Calculated properties

PET-MAD-S 1.6 (machine-learned potential) run on BaZn2Al (R-3m) finished: frequency of the lowest Γ-point optical mode (negative values denote imaginary frequencies) = 75.40 1/cm
PET-OMAD-S (machine-learned potential) run on CdLaAg2 (R-3m) finished: frequency of the lowest Γ-point optical mode (negative values denote imaginary frequencies) = 45.55 1/cm